Simulation summary

[r2SCAN] ScGaO3 (Pna21): magnetic moment per formula unit = 0.00 μB
[r2SCAN+D4] tetragonal Hf₃S₂ (I4/mmm): magnetic moment per formula unit = 0.00 μB
[r2SCAN] orthorhombic Sc₂LiTe₃ (Immm): magnetic moment per formula unit = 0.00 μB
[r2SCAN+rVV10] Ac3SnC (Pm-3m): magnetic moment per formula unit = 0.00 μB
[r2SCAN] cubic Al₇ZnIr₈ (Pm3̄m): magnetic moment per formula unit = 0.00 μB
[r2SCAN] orthorhombic In₄Rh₂Hf₅ (Pbam): magnetic moment per formula unit = 0.00 μB
[r2SCAN] lacunar spinel GeV₄S₈: magnetic moment per formula unit = 0.00 μB
[r2SCAN] monoclinic CoZr₂P (P2₁/m): magnetic moment per formula unit = 0.00 μB
[r2SCAN] cubic triiron silicide (Pm3̄m): magnetic moment per formula unit = 7.57 μB
[rVV10] V2NbWTe8 (Pmm2) (remark: another spin order may be lower): magnetic moment per formula unit = 1.81 μB
[r2SCAN+rVV10] trigonal TaInS₂ (P3̄m1): magnetic moment per formula unit = 0.00 μB
[HSEsol] tetragonal thallium indium diselenide (I4̄m2): magnetic moment per formula unit = 0.00 μB
[r2SCAN] cubic SnRuFeTi (F4̄3m): magnetic moment per formula unit = 0.00 μB
[PBE] LiGd2AsO6 (P21/c): magnetic moment per formula unit = 0.00 μB
[optB86b-vdW] triclinic TlCs₃PoS (P1̄): magnetic moment per formula unit = 0.00 μB
[PBEsol] trigonal InNiAu₂Co (P3m1) (remark: another spin order may be lower): magnetic moment per formula unit = 1.46 μB
[HSE06] tetragonal Co₄Lu₃YC₄ (I4̄2m) (remark: another spin order may be lower): magnetic moment per formula unit = 7.80 μB
[r2SCAN] cubic Co₃Mn (Fm3̄m): magnetic moment per formula unit = 9.10 μB
[r2SCAN+rVV10] orthorhombic NbTi₁₇Ba₅CsSb₂₄ (Fmm2): magnetic moment per formula unit = 0.00 μB
[PBEsol] rhombohedral AuPt₂Ba (R3̄m): magnetic moment per formula unit = 0.00 μB
[r2SCAN+U+rVV10] rhombohedral CrTlO₃ (R3c): magnetic moment per formula unit = 0.00 μB
[r2SCAN] monoclinic Ti₅CaBa₄O₁₅ (Cm): magnetic moment per formula unit = 0.00 μB
[PBE] rhombohedral TaNaN₂ (R3̄m): magnetic moment per formula unit = 0.00 μB
[r2SCAN] monoclinic Cu₃GeO₄ (C2/m) (remark: the magnetic order is undecided): magnetic moment per formula unit = 1.00 μB